DFT results

1. rhombohedral O6PoRa2Sr (R-3, #148): r²SCAN volume per atom 17.4 A^3/atom
2. CrPdAs (Pnma): mBEEF DOS within ~0.4 eV of EF 0.363 states/eV per atom, spin polarisation near the Fermi level 22.61 %, highest spin moment of any atom 3.542 μ_B
3. tetragonal Ta-Pt-Cu compound TaPt9Cu2 (P4/mmm, #123): r²SCAN volume per atom 14.8 A^3/atom
4. Mg4Te3S (Pmm2): r²SCAN+rVV10 and r²SCAN strongest IR peak position 284 1/cm, IR intensity of the most intense mode 434 km/mol, total infrared absorption intensity 2460 km/mol, ωLO,max 356 1/cm
5. tetragonal Mg-Ni-Cu compound Mg2NiCu5 (P4/mmm, #123): r²SCAN maximum ρλ over the transport axes 8.86 ×10⁻¹⁶ Ω m²
6. 1T-PdSe2 (P-3m1): r²SCAN+rVV10 (remark: metallic, and in good metals electrons carry most of the heat) bulk-to-shear modulus ratio 2.31, longitudinal sound velocity 3.68 km s⁻¹, transverse wave speed cT 1.93 km s⁻¹, mean sound velocity vm 2.16 km s⁻¹, T_Debye 237 K, lower limit of lattice thermal conductivity 0.57 W/m-K
7. hexagonal Ca-Ni compound CaNi5 (P6/mmm, #191): r²SCAN B0 139 GPa
8. monoclinic calcium vanadium oxide CaV5O7 (P21/c, #14): r²SCAN+U net magnetization 0.00 μB/atom